DFT results

We ran r2SCAN meta-GGA on Er2Re3Si5 (P4/mnc) and found that its unscreened plasma frequency is 2.04 eV, its RMS Fermi velocity is 2.68 ×10⁵ m/s, its resistivity–mean free path product (ρλ) is 34.6 ×10⁻¹⁶ Ω m², its minimum plasma energy ħω_p is 1.26 eV, its maximum plasma frequency is 3.06 eV and its electrical resistivity times electron mean free path (ρ·λ) for transport along the best axis is 16.7 ×10⁻¹⁶ Ω m².
When MnNi2Ga2 (P-3m1, trigonal) is calculated with r2SCAN + spin-orbit coupling, the μ_orb of Ni (spins ∥ c) is 0.005 Bohr magnetons and the orbital magnetic moment of nickel with spins along the a axis is 0.006 Bohr magnetons.
When O vacancy in HfAs8O18 (C2/c) (site 8f at 0.05 0.46 0.15) is calculated with DD-RSH-CAM (remark: From another starting structure this defect rearranged the whole cell, so a lower form exists, its energies are upper limits, and its levels may be wrong), the (2+/0) charge transition level above the VBM is 2.34 eV and the (2+/0) charge transition level below the CBM is 4.48 eV.
We ran r2SCAN+rVV10 on TiSe5 (Cmcm, orthorhombic) (at T = 600 K) and found that its median phonon mean free path for heat conduction is 8.9 nm, its median speed of heat-carrying phonons is 2.0 km s⁻¹ and its median lifetime of heat-carrying phonons is 4.4 ps.
We ran r2SCAN+rVV10 on BaAu2Bi2 (P2_1/m, monoclinic) and found that its calculated electronic band gap E_g with SOC included is 0.00 eV.
We ran r2SCAN+rVV10 on Sn6As2Se3S (C2/m, monoclinic) and found that its ratio of absorption cross-section to particle volume for a small sphere suspended in water at wavelengths of 400 to 700 nm is 8.4 μm²/μm³ and its ratio of absorption cross-section to particle volume for a small sphere suspended in water at wavelengths of 700 to 1350 nm is 3.9 μm²/μm³.
When VPt3 (Pmmn, orthorhombic) is calculated with r2SCAN + spin-orbit coupling, the magnetocrystalline anisotropy K is 3.37 MJ/m³ and the magnetocrystalline anisotropy energy is 1.2 meV per magnetic atom.
We ran r2SCAN+rVV10 on Y7BiSe5 (Cmcm, orthorhombic) and found that its formation energy per atom is -1.75 eV/atom.